Calculated properties

When Ag2HgSnSe4 (space group Pmn21) is calculated with r2SCAN+rVV10, the highest mode slope is 6.0 cm-1/GPa, the highest mode Gruneisen parameter is 1.24, the least Gruneisen parameter of modes from 50 cm-1 is -0.4 and the bulk modulus is 49 GPa.
When monoclinic MgP4 (space group P2_1/c) is calculated with r²SCAN, the highest mode slope is 4.4 cm-1/GPa, the highest mode Gruneisen parameter is 0.56, the least Gruneisen parameter of modes from 50 cm-1 is 0.32 and the bulk modulus is 63 GPa.
We ran r²SCAN on cubic ZrO2 (space group Fm-3m) and found that its highest mode slope is 3.3 cm-1/GPa, its highest mode Gruneisen parameter is 1.48, its least Gruneisen parameter of modes from 50 cm-1 is 1.48 and its bulk modulus is 257 GPa. When ZrO2 (cubic, Fm-3m) is measured, the bulk modulus is 239 GPa (film, nanostructure, nanocrystalline, 5-10 nm grains, stabilizer-free, derived from indentation, nanoindentation).
We ran r²SCAN on hexagonal Hf5Si3 (space group P6_3/mcm) and found that its highest mode slope is 3.8 cm-1/GPa, its highest mode Gruneisen parameter is 1.47, its least Gruneisen parameter of modes from 50 cm-1 is 0.3 and its bulk modulus is 147 GPa.
We ran r2SCAN+rVV10 on tetragonal BaSr3Sb2O (space group I4mm) and found that its highest mode slope is 13.3 cm-1/GPa, its highest mode Gruneisen parameter is 1.97, its least Gruneisen parameter of modes from 50 cm-1 is -0.72 and its bulk modulus is 42 GPa.
When tetragonal SrNb5O8 (space group P4/m) is calculated with r²SCAN, the highest mode slope is 5.2 cm-1/GPa, the highest mode Gruneisen parameter is 1.62, the least Gruneisen parameter of modes from 50 cm-1 is -0.12 and the bulk modulus is 185 GPa.
When triclinic Cu2InAlSeS3 (space group P1) is calculated with r²SCAN, the highest mode slope is 7.7 cm-1/GPa, the highest mode Gruneisen parameter is 1.40, the least Gruneisen parameter of modes from 50 cm-1 is -0.7 and the bulk modulus is 76 GPa.